## VMo2 (Cmcm)
SevenNet-0 (machine-learned potential) results
remark: doubtful: it relaxed to a cell whose proportions differ from the given one's by over 8%
lowest ω_opt(Γ) (< 0 if imaginary): 94.26 cm⁻¹

## Al2Ag4Mg (R-3m, #166)
r2SCAN results
remark: metallic, and in good metals electrons carry most of the heat
Pugh's ductility index (B/G): 2.86
v_l: 4.03 km/s
transverse wave speed c_T: 1.97 km/s
average speed of sound: 2.21 km/s
Debye temperature: 253 K
glass limit of κ_lat: 0.65 W/m-K

## NH4Sn(SO4)F (P21/c), (100) surface, ending in F (out of HSF) over Sn, H, O, NHO2, HS (out of HSF) and H
r2SCAN+rVV10 results
energy of filled surface states above the top of the valence band: 0.28 eV
offset of the empty surface band minimum below the bulk CBM: 1.07 eV
azimuthally averaged tensile surface stress: 0.0 N/m

## Zn2BaGe2 (Fmmm, #69)
SCAN results
electronic DOS in a window of about ±0.2 eV centered on the Fermi energy: 0.200 states/eV per atom

## Li2SnF6 (P321)
r2SCAN results
remark: without LO-TO splitting
maximum zone-center phonon frequency (no LO-TO splitting): 594 cm⁻¹

## ordered GeTe0.5Se0.5 (R3m, #160)
r2SCAN+rVV10 results
tellurium electric field gradient (V_zz): -4.16 ×10²¹ V/m²
quadrupole asymmetry parameter for tellurium: 0.00
selenium electric field gradient (V_zz): -10.1 ×10²¹ V/m²
quadrupole asymmetry parameter for selenium: 0.00

## cubic Sc2O3 (Ia-3), Al on Sc's site next to N on O's site
HSE06 results
remark: the host may rearrange around Al_Sc–N_O(+3)
charge-state transition level (+3/+4) referenced to the VBM: 1.35 eV
charge-state transition level (+3/+4) under the CBM: 4.34 eV
charge-state transition level (+2/+3) referenced to the VBM: 1.47 eV
charge-state transition level (+2/+3) under the CBM: 4.23 eV

## InCa3P3 (Pnma, #62), Ca-on-In antisite defect, in the growth limit that most favours this defect
r2SCAN with HSE06 band edges results
remark: further charges may be stable
E_f(q = 0, E_F = E_VBM): 1.28 eV
E_f(q = -1, E_F = E_VBM): 1.36 eV

## scheelite-type MoSrO4, p-type carriers
r2SCAN + SOC results
maximum power factor divided by relaxation time at 300 K: 18 ×10¹⁰ W/(m K² s)
maximum power factor divided by relaxation time at 600 K: 26 ×10¹⁰ W/(m K² s)
maximum power factor divided by relaxation time at 900 K: 26 ×10¹⁰ W/(m K² s)

## Au2P2Se6 (C2/m)
r2SCAN+rVV10 results
spectral position of the reflectivity minimum: 650 nm
reflectivity at the dip wavelength: 26 %

## AuTi3N (Cmcm, #63)
r2SCAN results
nitrogen electric field gradient (V_zz): 0.38 ×10²¹ V/m²
quadrupole asymmetry parameter for nitrogen: 0.84
N quadrupolar coupling constant C_Q (absolute value): 0.189 MHz
max. NQR freq. (N): 0.182 MHz

## MnCr2Ta (F-43m, #216)
HSE06 results
lowest ω_opt(Γ) (< 0 if imaginary): 208.9 cm⁻¹

## MnCs4SbCl12 (P4/mmm, #123)
r2SCAN+U+rVV10 results
cesium electric field gradient (V_zz): -2.31 ×10²¹ V/m²
quadrupole asymmetry parameter for cesium: 0.44
Cs quadrupolar coupling constant C_Q (absolute value): 0.192 MHz
max. NQR freq. (Cs): 0.040 MHz
manganese electric field gradient (V_zz): 6.84 ×10²¹ V/m²
quadrupole asymmetry parameter for manganese: 0.00

## InCu3S4 (I-42m, #121)
r2SCAN results
R(450 nm): 13 %
R(550 nm): 7 %
R(633 nm): 4 %
R(650 nm): 10 %

## Ba4PI5 (C2/m)
PBEsol results
B_0: 13 GPa

## YbSeO4 (Cmcm, #63)
r2SCAN results
mean Bader atomic volume of ytterbium: 14.2 Å3
mean Bader atomic volume of selenium: 8.7 Å3
mean Bader atomic volume of oxygen: 15.1 Å3

## WLuMg2O6 (C2/m, #12)
PBEsol results
mean bond length between the Mg site and its 5 nearest neighbours: 2.128 Å

## SnRbCsF6 (P312, #149)
PBEsol+D3(BJ) results
remark: doubtful: it relaxed to a cell whose proportions differ from the given one's by over 8%
hole conductivity effective mass (directional harmonic mean): 3.008 m_e

## Pd2BaP4 (I4/mmm, #139)
r2SCAN results
electron-phonon resistivity at 300 K: 48 uOhm cm

## Ga2Mg2S5 (P-3m1, #164), absolute temperature 300 K
r2SCAN+rVV10 results
median mean free path of heat-carrying phonons: 42 nm
median group velocity of heat-carrying phonons: 2.8 km/s
median τ_ph (heat carriers): 15 ps

## NaCaAlF6 (P321), holes
HSE06 + SOC results
remark: The holes are so heavy that they may hop rather than move in bands, which the calculation assumes
Seebeck coefficient at 600 K and a carrier concentration of 1e+18 cm⁻³: 896 μV/K
Seebeck coefficient at 600 K and a carrier concentration of 1e+19 cm⁻³: 698 μV/K
Seebeck coefficient at 600 K and a carrier concentration of 1e+20 cm⁻³: 500 μV/K
Seebeck coefficient at 600 K and a carrier concentration of 1e+21 cm⁻³: 302 μV/K

## CaN2 (I4/mmm)
PBEsol results
atomic volume: 12 Å³/atom

## CoTa4P (I422, #97)
r2SCAN results
remark: metallic, and in good metals electrons carry most of the heat
Pugh's ductility index (B/G): 1.73
v_l: 5.45 km/s
transverse wave speed c_T: 3.12 km/s
average speed of sound: 3.47 km/s
Debye temperature: 415 K
glass limit of κ_lat: 1.1 W/m-K

## IrCoHf2 (P4/mmm, #123)
r2SCAN results
volume magnetization μ_0M: 0.023 T
spin polarization at the Fermi level: -3 %